DFT results

r²SCAN gives rhombohedral Co3Ga4 (R-3m, no. 166) a theoretical band-gap energy of 0.00 eV.

r²SCAN gives tetragonal Pt6ScTa (P4/mmm, no. 123) a theoretical band-gap energy of 0.00 eV.

GLLB-SC predicts that rhombohedral Rh4S3Sb4Se (R3, no. 146) (ε_biax = -1.5% in the (0001) plane) has a theoretical band-gap energy of 1.09 eV.

PBEsol predicts that cubic NiO6Sr2Ta (Fm-3m, no. 225) (AFM stacking of FM (001) layers) has a theoretical band-gap energy of 0.00 eV.

PBEsol+D3 gives tetragonal BiGaIn4Sn2 (P-4m2, no. 115) a theoretical band-gap energy of 0.00 eV.

HISS gives tetragonal PdZnZr4 (P4/mmm, no. 123) a theoretical band-gap energy of 0.00 eV.

HSE06 predicts that K2S2O5 (P21/m) has a theoretical band-gap energy of 4.75 eV.

LAK predicts that rhombohedral CaO8S2Sr (R-3, no. 148) (ε_[0001] = +1.6%, uniaxial) has a theoretical band-gap energy of 6.78 eV.

HSE12 predicts that Hg4Se3S (Pm) has a theoretical band-gap energy of 2.14 eV.

r2SCAN+rVV10 predicts that tetragonal AsNbO5 (P4/n, no. 85) has a theoretical band-gap energy of 3.56 eV.

HSE06 gives monoclinic Cu4Ge11Te13 (Cm, no. 8) a theoretical band-gap energy of 0.90 eV.

WC predicts that hexagonal CoPt5(10-10) (P-62m, no. 189) (16.4 Å thick film) has a theoretical band-gap energy of 0.00 eV.

OFR2 predicts that rhombohedral MgPb2S5Sn2 (R3m, no. 160) has a theoretical band-gap energy of 0.00 eV.

r²SCAN predicts that monoclinic AlLaTe2 (Pm, no. 6) (uniaxially strained by -3.6% along [001], zero transverse strain) has a theoretical band-gap energy of 0.60 eV.

PBEsol gives MgZnTe2 (R3m) (+1.5% biaxial strain in the (0001) plane) a theoretical band-gap energy of 1.16 eV.

HSE06 gives W (ε_[110] = +0.75%, uniaxial) a theoretical band-gap energy of 0.00 eV. Measurements on unstrained W (Im-3m) find a band gap of 0 eV (a metal, no gap).